DFT results

| compound | symmetry | method | remark | zone-center TO phonon frequency [1/cm] | experimental value |
|---|---|---|---|---|---|
| CsCl-type thallium bromide | Pm-3m, no. 221 | B3LYP | negative for an imaginary frequency, so the structure is unstable in this method | -21.5 | zone-centre TO phonon = 43 cm⁻¹ (table mostly at 300 K) |
| scheelite-type barium tungstate | I41/a, no. 88 | r²SCAN0 | the highest polar mode's | 836 | - |
| tetragonal BiOI | P4/nmm | PBE+D3 | the highest polar mode's | 428 | - |
| antifluorite magnesium silicide | - | HSEsol | - | 286 | zone-centre TO phonon = 278 cm⁻¹ (infrared absorption maximum) |